Computed values

| compound | symmetry | functional | unscreened plasma frequency [eV] | root-mean-square Fermi velocity [×10⁵ m/s] | ρ·λ [×10⁻¹⁶ Ω m²] | smallest intraband plasma frequency [eV] | maximum plasma frequency [eV] | ρλ along the most favorable axis [×10⁻¹⁶ Ω m²] |
|---|---|---|---|---|---|---|---|---|
| Ni3Cu2Zn2 | C2/m | DFT-r2SCAN | 5.39 | 4.57 | 8.15 | 5.27 | 5.50 | 7.05 |